CdIn4Sb4Se [R3m]
functional: GW (G₀W₀@HSE06)
theoretical minimum vertical gap between the valence and conduction bands: 0.31 eV
quasiparticle weight at the valence band maximum: 0.74
Z(CBM): 0.76

Y3CBi [Cmmm]
functional: r2SCAN+rVV10
rigidity modulus: 48 GPa
Young's modulus E: 118 GPa